DFT results

| Formula | Space group | Method | Result |
|---|---|---|---|
| La$_2$Rh$_4$PtBi$_3$ | P$\bar{4}$m2, tetragonal | HISS | volume of the conventional unit cell (10 atoms) 216.8 Å³ |
| cubic La2O3 | Ia-3 | HSE06 hybrid DFT | volume of the conventional unit cell 1461 Å³; number of atoms in the cell 80; volume per atom 18.26 Å³ |
| ClF | P21/c | r2SCAN+D3(BJ) | volume of the conventional unit cell 147.4 Å³; number of formula units Z 4; volume per atom 18.42 Å³ |
| SnSi$_3$ | Cm, monoclinic | PET-OMAD-S (machine-learned potential) | volume of the conventional unit cell 186.1 Å³; number of formula units Z 2 |
| Sc$_6$SbAs$_3$S$_2$ | C2/m, monoclinic | r2SCAN meta-GGA | volume of the conventional unit cell 490.6 Å³; number of formula units Z 2 |
| WPt$_3$Si$_4$ | Pm, monoclinic | r2SCAN meta-GGA | volume of the conventional unit cell (Z = 1) 120.4 Å³ |
| MoC | P63/mmc | DFT (PBEsol) | volume of the conventional unit cell (4 atoms) 41.08 Å³ |
| LaAgW$_2$O$_8$ | I$\bar{4}$, tetragonal | PET-OMAD-S (machine-learned potential) | volume of the conventional unit cell 335.8 Å³; number of formula units Z 2 |